Calculated properties

## tetragonal Hf2ON2 (#139), point defect Fe_Hf
r2SCAN with HSE06 band edges results
emission FWHM at 300 K for electron capture in charge state 0: 0.60 eV

## rhombohedral Ca3WO6 (#148), point defect F_O, Wyck. 18f, x/a = 0.03, y/b = 0.19, z/c = 0.4
r2SCAN with HSE06 band edges results
remark: further charges may be stable
emission FWHM at 300 K for hole capture in charge state 0: 0.71 eV